1. Ge₂As₂Te₅(0001) [P3̄m1]/MgS(100) [Fm3̄m] junction: r2SCAN+rVV10 with HSE06 band edges barrier height for holes going from Ge₂As₂Te₅ to MgS 1.02 eV, barrier height for electrons going from MgS to Ge₂As₂Te₅ -2.36 eV
2. RbErS₂(101̄4) [R3̄m]/BaTiO₃(210) [P4mm] junction: r2SCAN+rVV10 with HSE06 band edges (remark: 4f levels left out) barrier height for holes going from RbErS₂ to BaTiO₃ 0.935 eV, barrier height for electrons going from BaTiO₃ to RbErS₂ 0.813 eV
3. ScN(100) [Fm3̄m]/LiC(101) [Immm] junction: r2SCAN+rVV10 with HSE06 band edges barrier height for holes going from ScN to LiC 2.66 eV, barrier height for electrons going from LiC to ScN -1.06 eV
4. HfO₂(101̄) [P2₁/c]/MgCN₂(011̄2) [R3̄m] junction: r2SCAN+rVV10 with HSE06 band edges barrier height for holes going from HfO₂ to MgCN₂ -0.68 eV, barrier height for electrons going from MgCN₂ to HfO₂ -0.04 eV
5. NaMgF₃(010) [Pnma]/SrMnO₃(100) [Pm3̄m] junction: r2SCAN+rVV10 with HSE06 band edges barrier height for holes going from NaMgF₃ to SrMnO₃ -2.57 eV, barrier height for electrons going from SrMnO₃ to NaMgF₃ 5.08 eV
6. Sr₂Ge(100) [Pnma]/CuGaS₂(103) [I4̄2d] junction: r2SCAN+rVV10 with HSE06 band edges barrier height for holes going from Sr₂Ge to CuGaS₂ 0.534 eV, barrier height for electrons going from CuGaS₂ to Sr₂Ge -0.866 eV
7. Pa-3 PtP2(100) on P-3m1 CaZn2As2(10-11): r2SCAN+rVV10 with HSE06 band edges barrier height for holes going from PtP₂ to CaZn₂As₂ -0.42 eV, barrier height for electrons going from CaZn₂As₂ to PtP₂ 0.12 eV
8. K₃OI(100) [Pm3̄m]/AgAlTe₂(110) [I4̄2d] junction: r2SCAN+rVV10 with HSE06 band edges barrier height for holes going from K₃OI to AgAlTe₂ -0.0581 eV, barrier height for electrons going from AgAlTe₂ to K₃OI 0.335 eV
9. Si₃Ge(112) [P4̄m2] [diamond structure (110)]/Sc₂O₃(110) [Ia3̄] junction: r2SCAN+rVV10 with HSE06 band edges barrier height for holes going from Si₃Ge to Sc₂O₃ 3.47 eV, barrier height for electrons going from Sc₂O₃ to Si₃Ge -1.40 eV
10. GaS(0001) [P6₃/mmc]/KF(100) [Fm3̄m] junction: r2SCAN+rVV10 with HSE06 band edges barrier height for holes going from GaS to KF 1.96 eV, barrier height for electrons going from KF to GaS -4.16 eV
11. ZnTe(100) [F4̄3m]/Rh₂S₃(100) [Pbcn] junction: r2SCAN+rVV10 with HSE06 band edges barrier height for holes going from ZnTe to Rh₂S₃ 0.01 eV, barrier height for electrons going from Rh₂S₃ to ZnTe 0.90 eV
12. AlInN₂(110) [Pmc2₁] [wurtzite (10-10)]/MgAl₂Se₄(0001) [R3̄m] junction: r2SCAN+rVV10 with HSE06 band edges barrier height for holes going from AlInN₂ to MgAl₂Se₄ -0.249 eV, barrier height for electrons going from MgAl₂Se₄ to AlInN₂ 0.307 eV